Simulation summary

Compound	Space group	System	Method	Result
Mg3S2Se	Cc	calculated at 600 K	r²SCAN	median MFP of heat-carrying phonons 45 nm; median group velocity v_g of the heat carriers 3.0 km/s; thermal-conductivity-weighted median phonon lifetime 14 ps
Co6Ga2Sc3Ti	Immm	-	HSE06	density of states within about 0.4 eV of the Fermi energy 0.394 states/eV per atom